DFT results

formula, symmetry, theory, bulk modulus [GPa]
C9H10AgNO2, P21, r2SCAN+rVV10, 19
YSeF, P21/m, r²SCAN, 74
FePdP6, C2/m, r²SCAN, 147
orthorhombic vanadium chromium indium boride (VCr2InB4), "Pmmm, No. 47", HSE, 231